Simulation summary

oP10-CrB4 by PBEsol+DMFT → largest lasting moment of a d shell in the paramagnet 0.016 μB, largest instantaneous moment of a d shell 1.770 μB, mass enhancement of the quasiparticles 1.112
ZnV2O4 (Fd-3m) by PBEsol+DMFT (remark: not the ground state) → largest lasting moment of a d shell in the paramagnet 1.905 μB, largest instantaneous moment of a d shell 2.135 μB
intermetallic Co4Cu3 (I4/mmm, #139), at the lattice parameters of Co4Pt3 by PBEsol+DMFT → largest lasting moment of a d shell in the paramagnet 1.483 μB, largest instantaneous moment of a d shell 1.829 μB, mass enhancement of the quasiparticles 6.154
intermetallic VZnCd2Pb3 (C2/m, #12) by PBEsol+DMFT (remark: not the ground state) → largest lasting moment of a d shell in the paramagnet 3.583 μB, largest instantaneous moment of a d shell 3.755 μB
intermetallic Fe4PdPt4 (I4/mmm, #139) by PBEsol+DMFT → largest lasting moment of a d shell in the paramagnet 2.742 μB, largest instantaneous moment of a d shell 2.919 μB
intermetallic Mg2CoZn3 (R-3m, #166), +3.6% [11-20]/[1-100] shear strain by PBEsol+DMFT → largest lasting moment of a d shell in the paramagnet 0.231 μB, largest instantaneous moment of a d shell 1.333 μB, mass enhancement of the quasiparticles 1.355
Cr2GaN (P63/mmc), Ni substituting for Cr, 1 in 16 by PBEsol+DMFT → largest lasting moment of a d shell in the paramagnet 1.228 μB, largest instantaneous moment of a d shell 2.288 μB
intermetallic Sc2MnAg (P4/mmm, #123) by PBEsol+DMFT → largest lasting moment of a d shell in the paramagnet 1.244 μB, largest instantaneous moment of a d shell 2.265 μB, mass enhancement of the quasiparticles 1.871
C54-TiSi2, +1.2% [001] uniaxial strain by PBEsol+DMFT → largest lasting moment of a d shell in the paramagnet 0.056 μB, largest instantaneous moment of a d shell 1.639 μB, mass enhancement of the quasiparticles 1.097
NiC2N2SeS (Cm, #8) by PBEsol+DMFT → largest lasting moment of a d shell in the paramagnet 1.750 μB, largest instantaneous moment of a d shell 1.835 μB
PtPdSi2 (Fm-3m) by PBEsol+DMFT → largest lasting moment of a d shell in the paramagnet 0.011 μB, largest instantaneous moment of a d shell 0.736 μB, mass enhancement of the quasiparticles 1.004
Fe3Tl2B2 (Cmmm) by PBEsol+DMFT → largest lasting moment of a d shell in the paramagnet 2.537 μB, largest instantaneous moment of a d shell 2.710 μB
TiAlO3 (R-3), +0.5% biaxial strain in the (0001) plane by PBEsol+DMFT → largest lasting moment of a d shell in the paramagnet 0.645 μB, largest instantaneous moment of a d shell 1.360 μB, mass enhancement of the quasiparticles 2.251
intermetallic TiTaFeRh (F-43m, #216) by PBEsol+DMFT → largest lasting moment of a d shell in the paramagnet 0.957 μB, largest instantaneous moment of a d shell 1.929 μB, mass enhancement of the quasiparticles 1.839
PtCo3Al (Imm2) by PBEsol+DMFT → largest lasting moment of a d shell in the paramagnet 0.937 μB, largest instantaneous moment of a d shell 1.665 μB, mass enhancement of the quasiparticles 2.366
orthorhombic NiSi (Pnma, #62), biaxially strained by -1% in the (100) plane by PBEsol+DMFT → largest lasting moment of a d shell in the paramagnet 0.000 μB, largest instantaneous moment of a d shell 0.971 μB, mass enhancement of the quasiparticles 1.100
BaCu3O4 (Cmmm) by PBEsol+DMFT → largest lasting moment of a d shell in the paramagnet 0.456 μB, largest instantaneous moment of a d shell 0.909 μB, mass enhancement of the quasiparticles 3.124
silver titanium selenide Ag2TiSe3 (Cmc21, #36) by PBEsol+DMFT → largest lasting moment of a d shell in the paramagnet 0.030 μB, largest instantaneous moment of a d shell 1.510 μB
intermetallic Co3Ag4Cu (P2/m, #10), biaxially strained by +1% in the (001) plane by PBEsol+DMFT → largest lasting moment of a d shell in the paramagnet 1.567 μB, largest instantaneous moment of a d shell 1.826 μB
intermetallic FeCo5Li2 (I4/mmm, #139), -1.6% [100] uniaxial strain by PBEsol+DMFT → largest lasting moment of a d shell in the paramagnet 1.977 μB, largest instantaneous moment of a d shell 2.426 μB